Calculated properties

## Sr2IrRuFe2Ge4 [C222]
PET-OMat-S (machine-learned potential) results
volume of the conventional unit cell (Z = 2): 376.7 Å³
volume per atom: 18.84 Å³